- Ba2 Nd1 O6 W1 in C2/m: DFT-HSE06 (remark: 4f levels left out) theoretical lowest direct bandgap 0.99 eV
- CsAgIn2Te4 in C2/c: DFT-HSE06 theoretical lowest direct bandgap 1.59 eV
- Cu3TaTe4 in P-43m: DFT-HSE06 theoretical lowest direct bandgap 2.32 eV, theoretical band gap with SOC 1.74 eV, theoretical density 6.69 g/cm³, energy relative to competing phases -100 meV atom⁻¹
- Ag1 Li1 Np1 O5 in C2/c: DFT-HSE06 theoretical lowest direct bandgap 1.46 eV, theoretical band gap with SOC 1.38 eV
- F4 N2 O2 Zn1 in P2₁/c: DFT-HSE06 theoretical lowest direct bandgap 3.74 eV
- F2 H1 N1 O4 S2 in P2₁: r²SCAN+rVV10 theoretical lowest direct bandgap 6.94 eV
- wurtzite ZnSe: DFT-HSE06 theoretical lowest direct bandgap 2.46 eV, theoretical band gap with SOC 2.32 eV; vs measured: band gap 2.8 eV (wurtzite, 300 K, direct)
- Ag2 Br6 Cs2 Pd1 in C2/m: DFT-HSE06 theoretical lowest direct bandgap 2.62 eV, theoretical band gap with SOC 2.37 eV
- AgCuInF6 in C2/c: DFT-r2SCAN theoretical lowest direct bandgap 1.02 eV
- Na2 O4 W1 in Fd-3m: DFT-r2SCAN theoretical lowest direct bandgap 5.74 eV, theoretical band gap with SOC 5.68 eV
- Nb1 O7 Y3 in P-1: DFT-r2SCAN theoretical lowest direct bandgap 3.43 eV
- Na1 O8 Rb3 W2 in P-3m1: DFT-HSE06 theoretical lowest direct bandgap 6.54 eV, theoretical band gap with SOC 6.49 eV, theoretical minimum vertical band gap in the presence of SOC 6.52 eV